Computed values

FeNiPtCu (space group I-4m2) / r²SCAN / sizes of spin moments (with spin-orbit coupling, Fe): 3.28 μB / sizes of spin moments (with spin-orbit coupling, Ni): 0.69 μB / sizes of spin moments (with spin-orbit coupling, Pt): 0.32 μB / net spin moment (with spin-orbit coupling): 4.14 μB per formula unit